Sc4Sr3O9 (R3, No. 146) / r2SCAN with the gap of HSE06, with independent particles / largest principal refractive index in the long-wavelength limit: 1.97 / WDD single-effective-oscillator energy Eo: 9.2 eV
In3Cu2IrMg3 (P-62m, No. 189) / DFT (r2SCAN) / shear modulus of elasticity: 34.4 GPa / modulus of elasticity in tension: 90.2 GPa / Poisson ratio: 0.31 / calculated density: 7.59 g/cc / B: 78.6 GPa / elastic anisotropy index Aᵁ: 0.30
Ga5Ni2Hf (I4/mmm, No. 139) / DFT (r2SCAN) / formation energy from the elements: -0.41 eV per atom
amorphous Si38Al37Ca25 oxide / r2SCAN+rVV10 (remark: a learned potential made the glass) / mass density (ρ): 2.71 g/cc
CuCaO2 (Cmcm, No. 63) / r2SCAN+U / Ca-site Vzz: -1.80 ×10²¹ V/m² / EFG asymmetry parameter η at the Ca site: 0.16 / Ca NQCC (absolute value): 1.78 MHz / frequency of the uppermost Ca NQR line: 0.381 MHz / Cu-site Vzz: -2.63 ×10²¹ V/m² / EFG asymmetry parameter η at the Cu site: 0.63
HfNi2GeO6 (R3, No. 146) / r2SCAN+U / magnetic ordering (Curie) temperature: 23 K / TMF: 37 K / θCW: -38 K / width of the magnon spectrum: 9.8 meV
Ca2SbO2Se2 (C2/m, No. 12) / DFT (r2SCAN) / reflectance (λ = 450 nm): 25 % / reflectance (λ = 550 nm): 29 % / reflectance (λ = 633 nm): 25 % / reflectance (λ = 650 nm): 25 %
YNiIn2 (Cmcm) / DFT (r2SCAN) / DOS(EF): 0.41 per eV per atom
RuY3I3 (P21/m, No. 11) / r2SCAN+rVV10 / N(EF) including spin-orbit coupling: 0.27 per eV per atom
CuNi3 (I4/mmm, No. 139) / r2SCAN + spin-orbit coupling / spin-only magnetisation: 0.50 T
CuLi4NBrCl (Imm2, No. 44), -1% biaxial strain in the (010) plane / WC / energy difference ΔE with respect to the unstrained lattice: 1.181 meV atom⁻¹ / average in-plane stress (tensile positive): -1.177 GPa
ZnCu2SiTe3S (Cm, No. 8) / DFT (r2SCAN) / Fröhlich polaron constant α of conduction electrons: 0.205 / electron polaron stabilization energy: 5.7 meV / polaron mass for electrons: 0.26 m₀ / hole polaron coupling constant (Froehlich alpha): 0.277 / polaron binding energy for holes: 7.6 meV / h⁺ polaron eff. mass: 0.35 m₀
VWNbC3 (Amm2, No. 38) / PET-MAD-S 1.6 (machine-learned potential) / frequency of the lowest Γ-point optical mode (negative values denote imaginary frequencies): 130.2 cm⁻¹
Zn2AuAg3Mg3 (P-62m, No. 189) / DFT (r2SCAN) / L* (CIELAB colour): 88 / CIELAB a* (+ red, − green): 2 / colour coordinate b*: 1 / chroma (C*ab): 2
ReK4O5 (I4, No. 79) / DFT (r2SCAN) / K-site Vzz: -3.27 ×10²¹ V/m² / EFG asymmetry parameter η at the K site: 0.50 / K NQCC (absolute value): 4.76 MHz / frequency of the uppermost K NQR line: 2.48 MHz / Re-site Vzz: 70.7 ×10²¹ V/m² / EFG asymmetry parameter η at the Re site: 0.00
trigonal silver fulminate (AgNCO) (R-3) / hybrid DFT (HSE06) / calculated maximum bandgap in the neighbourhood of the Fermi energy: 4.239 eV / calculated occupied-unoccupied gap: 4.239 eV
ScSbSe (P4/nmm, No. 129), +4.5% uniaxial strain along [001] / DFT (r2SCAN) (remark: doubtful) / energy difference ΔE with respect to the unstrained lattice: 13.73 meV atom⁻¹
Ta3Fe2Ru (P4/mmm) / DFT (r2SCAN) / L* (CIELAB colour): 78 / CIELAB a* (+ red, − green): 1 / colour coordinate b*: 2 / chroma (C*ab): 2
TiPt2O6 (Pnn2, No. 34) / DFT (r2SCAN) / calculated density: 9.24 g/cc / formation energy with respect to competing phases: 12 meV atom⁻¹ / cohesion energy: 5.19 eV per atom
PbZnGe4N2 (P-6m2, No. 187) / hybrid DFT (HSE06) / D(E) averaged from about 0.2 eV below to about 0.2 eV above EF: 0.360 states/eV per atom
Fe3Ir13 (Amm2) / DFT (r2SCAN) / formation energy from the elements: -0.06 eV per atom
KCmTe2 (R-3m, No. 166) / r2SCAN+rVV10 / hull distance: 0.0 meV atom⁻¹ / cohesion energy: 4.09 eV per atom / calculated density: 6.22 g/cc / total magnetization: 0.00 μB per formula unit / formation energy per atom including spin-orbit coupling: -1.551 eV per atom
KCsSb2O4 (C2, No. 5) / HSE06+BSE / binding energy of the lowest Q = 0 exciton: 0.949 eV
Ga3In3As5Sb (Pmm2, No. 25), Bi at the Sb position, 1 in 4 / hybrid DFT (HSE06) (remark: doubtful: it includes the strain energy of another functional's geometry) / substitution energy: 0.55 eV
USr2KSe5 (Immm, No. 71) / r2SCAN+rVV10 shifted to the HSE06 gap / calculated offset of the absorption onset above the band gap: 0.13 eV / direct absorption onset at α = 10 μm⁻¹: 2.18 eV / direct-transition absorption coefficient α(589 nm): 6.0 per μm / ideal solar conversion efficiency of a 0.5 micron thick PV cell without phonon-assisted absorption: 26.1 %
Au5Sc (Cmmm, No. 65) / DFT (r2SCAN) / mean atomic volume: 17.9 Å³ per atom
TlGaSe2 (I4/mcm) / AMSET (on r2SCAN's bands) / electron mobility in the photodiode: 26.8 cm² V⁻¹ s⁻¹ / μh (photodiode): 13.0 cm² V⁻¹ s⁻¹
Na2HgSiSSe3 (Cm) / DFT-PBEsol (remark: doubtful) / static dielectric constant κ: 12.3
Al2Cu2Ba3F16 (P21, No. 4) / r2SCAN+U / mean Bader charge on barium atoms: 1.77 e / mean Bader charge on copper atoms: 1.43 e / mean Bader charge on aluminum atoms: 2.63 e / mean Bader charge on fluorine atoms: -0.84 e
SiGe(110)/platinum ditelluride interface / r2SCAN with HSE06 band edges (remark: this method failed its lab check) / barrier height ΦBn: 0.81 eV / barrier height ΦBp: 0.23 eV
Zn5Pd6Mg(010) (Cmmm, No. 65), 12.3 Å film / hybrid DFT (HSE06) (remark: doubtful: it includes the strain energy of another functional's geometry) / surface formation energy: 1.37 J/m²
GaTa2C MAX phase (P63/mmc, No. 194), +0.75% uniaxial strain along [1-100] / MACE-MPA-0 (machine-learned potential) / energy difference ΔE with respect to the unstrained lattice: 0.669 meV atom⁻¹ / uniaxial stress (tension positive): 1.971 GPa